DFT results

Compound, Symmetry, Theory, "Electrons per atom (filled shells, F 2p)", "Band centre from the valence band top (filled shells, F 2p) [eV]"
Au1 F1 H2 Rb4, P2/m, r2SCAN+rVV10, 5.8, -3.06